DFT results

r²SCAN+rVV10 predicts that Ba5Hf4S13 in I4/mmm, tetragonal has a volume of 25 Å³ per atom.